[DFT-r2SCAN] NbCoSi (P4/nmm): average interband ε₂ between 800 and 2500 nm = 39
[DFT-r2SCAN] Ti3Ni2Au (P-3m1): electric field gradient V_zz at Ni = 0.29 ×10²¹ V/m², quadrupole asymmetry parameter for nickel = 0.00, magnitude of the Ni quadrupole coupling constant = 1.15 MHz, highest pure quadrupole resonance frequency of nickel = 0.574 MHz
[DFT-r2SCAN] Ir2ZrIn (R-3m): magnetization M = 0.2 μ_B/atom
[DFT-r2SCAN] Ba3TiTa4O15 (P4/mbm): avg. Bader vol. (Ba) = 22.2 Å³, avg. Bader vol. (Ti) = 6.8 Å³, avg. Bader vol. (Ta) = 9.0 Å³, avg. Bader vol. (O) = 13.6 Å³
[DFT-HSE06] m-ZrO2, Al substituting for Zr adjacent to Ga substituting for Zr (remark: the host may rearrange around Al_Zr–Ga_Zr(+1); the host may rearrange around Al_Zr(+1)): binding energy (energy cost of separating the pair) for (Al_Zr-Ga_Zr)¹⁺ from Al_Zr¹⁺ + Ga_Zr⁰ = 1.71 eV
[SevenNet-0 (machine-learned potential)] TaTiCo10 (Pmmm): atomic volume = 11 Å3/atom
[PET-OMAD-S (machine-learned potential)] In2Al2PBi3 (R3m): atomic volume = 31 Å3/atom
[DFT-r2SCAN] Y3NiPt2Zn3 (P-62m): bulk resistivity at room temperature = 45 micro-ohm cm